Computed values

When the (100) surface of rocksalt MnO in Fm-3m, No. 225 is calculated with r2SCAN+U, the surface ionization energy is 4.3 eV. When the (011) surface of C6H4CuN5 in P-1, No. 2 (terminated by a half layer of H, with H beneath, from the bulk band edges) is calculated with r2SCAN+rVV10, the surface ionization energy is 4.1 eV. We ran r2SCAN+D3(BJ)-ATM on the (100) surface of HfGeO4 in I41/amd (10.0 Å film) and found that its surface ionization energy is 7.6 eV. We ran DFT (LDA) on the (11-20) surface of Sn2Ge3SeTe4 in R3m (8.7 Å film) and found that its surface ionization energy is 5.0 eV. We ran DFT-r2SCAN on the (31-1) surface of Sr2MgTeO6 in C2/m (ending in O over O, from the bulk band edges) and found that its surface ionization energy is 6.8 eV. When the (11-20) surface of SrLaPS in R3m, No. 160 (SrLaPS-terminated, with SrLaPS beneath, from the bulk band edges) is calculated with DFT-HSE06, the surface ionization energy is 4.3 eV. We ran DFT-r2SCAN on the (11-23) surface of La3O3Se in R-3, No. 148 and found that its surface ionization energy is 2.4 eV. When the (100) surface of Sn7GeO16 in Immm, No. 71 (terminated by 4 O, with Sn7GeO8 beneath, from the bulk band edges) is calculated with DFT-r2SCAN, the surface ionization energy is 8.2 eV. We ran DFT-HSE06 on the (100) surface of Bi2W2O9 in Pbcn, No. 60 (terminated by a half layer of O, with O and W beneath, from the bulk band edges) and found that its surface ionization energy is 8.8 eV. We ran DFT-r2SCAN on the (100) surface of CsLiGe2 in Fd-3m, No. 227 and found that its surface ionization energy is 2.4 eV. When the (001) surface of MnRh2O4 in Pnma, No. 62 is calculated with r2SCAN+U, the surface ionization energy is 5.0 eV. We ran rSCAN on the (001) surface of CsAlSe2 in C2/c, No. 15 (5.5 Å slab) and found that its surface ionization energy is 5.1 eV.